Formula, Symmetry, Theory, Absolute value of the nuclear quadrupole coupling constant of chromium [MHz], Position of the highest-frequency peak in the chromium NQR spectrum [MHz], zz component of the V electric-field-gradient tensor in its principal axis system [×10²¹ V/m²], Quadrupole asymmetry parameter for vanadium, Absolute value of the nuclear quadrupole coupling constant of vanadium [MHz], Position of the highest-frequency peak in the vanadium NQR spectrum [MHz]
BaCrV2O8, No. 164, r2SCAN+U, 30.9, 15.5, 0.89, 0.03, 1.11, 0.238